Task: estimate the HSE06 result for ordered Li2ZnSn0.5Ge0.5 (space group No. 115).
Answer: calculated energy band gap 0.0 eV

Q: What does r²SCAN give for YRhPdAu (space group No. 47)?
A: The Vzz(Y) is -1.02 ×10²¹ V/m², the asymmetry parameter η of the Y EFG tensor is 0.21, the Vzz(Rh) is -6.12 ×10²¹ V/m², the asymmetry parameter η of the Rh EFG tensor is 0.20, the Vzz(Pd) is -8.61 ×10²¹ V/m² and the asymmetry parameter η of the Pd EFG tensor is 0.11.

Q: What does r²SCAN give for V4Pd (space group No. 69)?
A: The nearest-neighbour spacing d(V–V) is 2.50 angstrom and the first-neighbor distance r(V–Pd) is 2.64 angstrom.

Q: What does r²SCAN+rVV10 give for Rb3TlPa2Se6 (space group No. 12)?
A: The maximum integrated spin magnetization within an atomic sphere is 0.95 μB.